Q: What does r2SCAN give for BaPd$_2$PbAs in No. 139?
A: The unit cell volume is 467.2 Å³ and the number of formula units Z is 4.

Task: estimate the r2SCAN result for PBr5 in F-43m.
Answer: cell volume V (Z = 4) 1810 Å³

Q: What does HISS give for BaSrRu$_2$Te$_2$O$_{12}$ in No. 5?
A: The volume of the conventional unit cell is 523.4 Å³ and the number of formula units Z is 2.

Q: What does MS2 give for zinc-blende indium(III) nitride?
A: The unit cell volume is 124.4 Å³ and the number of atoms in the cell is 8.

Task: estimate the r2SCAN result for Cd3SeC3 in P-6m2.
Answer: cell volume 116.4 Å³ and number of atoms in the cell 7

Q: What does PBE give for Li$_7$Si$_2$B in No. 166?
A: The unit cell volume (hexagonal axes) is 383.1 Å³ and the number of formula units Z is 3.

Q: What does SCAN give for TlAgSe2 in P-31m?
A: The cell volume is 673.2 Å³ and the number of formula units Z is 6.

Task: estimate the PET-MAD-S 1.6 (machine-learned potential) result for ordered Mg$_{0.5}$Hg$_{0.5}$Te in No. 74.
Answer: volume of the conventional unit cell (32 atoms) 886.5 Å³

Task: estimate the SevenNet-0 (machine-learned potential) result for KYCu$_2$O$_4$ in No. 38.
Answer: volume of the unit cell 221.0 Å³ and number of formula units Z 2

Q: What does r2SCAN give for W$_2$RhIr$_5$ in No. 38?
A: The volume of the unit cell is 229.9 Å³ and the number of atoms in the cell is 16.

Q: What does MACE-MPA-0 (machine-learned potential) give for Ir$_2$ZnGa in No. 123?
A: The cell volume (4 atoms) is 55.90 Å³ and the volume per atom is 13.98 Å³.

Q: What does r2SCAN give for rock-salt AlAs in Fm-3m?
A: The cell volume is 145.5 Å³, the number of formula units Z is 4 and the volume per atom is 18.18 Å³.

Task: estimate the PBEsol result for WV3Si2Ge2 in Pm.
Answer: cell volume (8 atoms) 111.5 Å³

Task: estimate the r2SCAN+D4 result for YNiAl$_2$ in No. 63.
Answer: conventional cell volume 280.8 Å³ and number of formula units Z 4

Q: What does PBEsol give for Be$_3$ZnSe$_4$ in No. 215?
A: The cell volume (Z = 1) is 145.6 Å³.

Q: What does SevenNet-0 (machine-learned potential) give for Y4BiS3 in Cmmm?
A: The cell volume is 379.1 Å³ and the number of atoms in the cell is 16.

Task: estimate the r2SCAN+rVV10 result for CdGePb$_2$O$_4$ in No. 107.
Answer: unit cell volume 837.5 Å³, number of atoms in the cell 48 and volume per atom 17.45 Å³

Task: estimate the r2SCAN result for Ti$_2$Fe$_2$Ir$_2$ZnSi in No. 166.
Answer: cell volume (hexagonal axes) 306.7 Å³ and number of atoms in the cell 24

Task: estimate the SevenNet-l3i5 (machine-learned potential) result for InNO$_4$ in No. 154.
Answer: conventional cell volume 193.1 Å³ and number of formula units Z 3

Q: What does PBE give for Ta$_2$RuCu in No. 139?
A: The unit cell volume (8 atoms) is 124.4 Å³.

Q: What does PBEsol give for VMo in No. 221?
A: The volume of the conventional unit cell (Z = 1) is 27.91 Å³ and the volume per atom is 13.96 Å³.

Task: estimate the PBEsol result for Mg$_6$Tl$_2$N in No. 225.
Answer: cell volume 691.7 Å³ and number of formula units Z 4

Q: What does SevenNet-l3i5 (machine-learned potential) give for Sc$_2$Te$_3$ (scandium(III) telluride) in No. 148?
A: The unit-cell volume (hexagonal axes, Z = 6) is 916.5 Å³.

Q: What does PBEsol give for ZnCdSn$_3$O$_8$ in No. 8?
A: The conventional cell volume is 338.9 Å³ and the number of atoms in the cell is 26.

Task: estimate the SevenNet-l3i5 (machine-learned potential) result for RhCoAl$_2$ in No. 123.
Answer: cell volume V (4 atoms) 50.79 Å³ and volume per atom 12.70 Å³

Task: estimate the LDA result for GeSi$_6$C in No. 156.
Answer: volume of the unit cell (8 atoms) 138.0 Å³

Q: What does r2SCAN+rVV10 give for RbNi$_3$In$_4$ in No. 166?
A: The unit cell volume (hexagonal axes, 48 atoms) is 1050 Å³.

Q: What does PBE give for TaWMoAsP$_2$ in No. 8?
A: The unit-cell volume is 375.1 Å³, the number of atoms in the cell is 24 and the volume per atom is 15.63 Å³.

Q: What does r2SCAN give for Y$_2$Ti$_2$O$_5$S$_2$ (YTOS) in No. 139?
A: The unit cell volume is 327.4 Å³, the number of formula units Z is 2 and the volume per atom is 14.88 Å³.

Q: What does MACE-MPA-0 (machine-learned potential) give for FeScSrBaO6 in F-43m?
A: The unit cell volume (Z = 4) is 531.0 Å³.

Task: estimate the PBEsol result for Sr$_3$SiO in No. 74.
Answer: unit cell volume (Z = 4) 499.4 Å³

Q: What does PET-OMat-S+D3(BJ) (machine-learned potential) give for KCl$_2$ in No. 139?
A: The cell volume V is 372.2 Å³ and the number of atoms in the cell is 12.